HSE06 run on SnMgK2S4 (I-4, no. 82) finished: computed Eg^dir = 3.58 eV, computed SOC-corrected band gap = 3.57 eV, computed direct band gap with SOC = 3.57 eV
r²SCAN+U+rVV10 run on Co2NiO6 (C2/m, no. 12) finished: computed Eg^dir = 1.45 eV
HSE06 run on Li3VO4·6H2O (R3, no. 146) finished: computed Eg^dir = 5.81 eV, computed SOC-corrected band gap = 5.78 eV
HSE06 run on CeSrO3 (R3c, no. 161) finished: computed Eg^dir = 4.18 eV